Calculated properties

Task: estimate the DFT (r2SCAN) result for B2SbAs in P-4m2, no. 115.
Answer: conventional cell volume (Z = 1) 63.52 Å³

Task: estimate the rVV10 result for MnIrO4 in P2/m, no. 10.
Answer: unit cell volume 69.04 Å³, number of atoms in the cell 6 and volume per atom 11.51 Å³

Task: estimate the HISS result for Sc4In2AsTe in Cmmm.
Answer: unit cell volume 387.8 Å³ and number of atoms in the cell 16

Q: What does DFT (PBEsol) give for PdPtGeSi in P4mm?
A: The volume of the conventional unit cell is 59.55 Å³, the number of formula units Z is 1 and the volume per atom is 14.89 Å³.

Task: estimate the MACE-MPA-0 (machine-learned potential) result for PdAu2 in C2/m, no. 12.
Answer: volume of the conventional unit cell (12 atoms) 205.4 Å³

Q: What does DFT (r2SCAN) give for IrInSi3P4 in P1, no. 1?
A: The unit cell volume (Z = 1) is 162.1 Å³ and the volume per atom is 18.01 Å³.

Task: estimate the r2SCAN+U result for NaNi2IO6 in R3, no. 146.
Answer: unit cell volume (hexagonal axes, 30 atoms) 333.9 Å³ and volume per atom 11.13 Å³

Q: What does HISS give for CoO in R3m, no. 160?
A: The unit cell volume (hexagonal axes, 6 atoms) is 71.07 Å³.

Task: estimate the MACE-MPA-0 (machine-learned potential) result for ZrNb5 in P2/m, no. 10.
Answer: unit cell volume 113.9 Å³ and number of formula units Z 1

Q: What does DFT (r2SCAN) give for NdPd3Se4 in Pm-3n, no. 223?
A: The unit cell volume (Z = 2) is 349.9 Å³ and the volume per atom is 21.87 Å³.

Q: What does DFT (PBEsol) give for FeW7Ni2 in Amm2, no. 38?
A: The unit cell volume (20 atoms) is 285.1 Å³.

Task: estimate the DFT (PBEsol) result for NaNbO2(OH)2 in Pc.
Answer: cell volume (Z = 2) 163.4 Å³

Task: estimate the MACE-MPA-0 (machine-learned potential) result for HfVC in P3m1, no. 156.
Answer: unit cell volume 40.47 Å³ and number of atoms in the cell 3

Q: What does DFT (PBE) give for DyTiFe11C in Imm2, no. 44?
A: The unit cell volume is 348.6 Å³ and the number of atoms in the cell is 28.

Q: What does DFT (r2SCAN) give for orthorhombic As2O5?
A: The unit cell volume (Z = 4) is 342.7 Å³.

Q: What does DFT (r2SCAN) give for Tc3H in R-3c?
A: The unit cell volume (hexagonal axes) is 266.6 Å³ and the number of formula units Z is 6.